Calculated properties

NaAl2F7 (space group Imma), element: Na, temperature: 600, vacancies: 2; PET-MAD corrected by r2SCAN, by classical dynamics; log Na-ion conductivity (or upper bound) at 600 K with 2% Na vacancies: -2.75 log₁₀ of S/cm; Arrhenius barrier E_act for Na diffusion at a vacancy fraction of 2% on Na sites, by MD with a DFT-corrected force field: 0.31 eV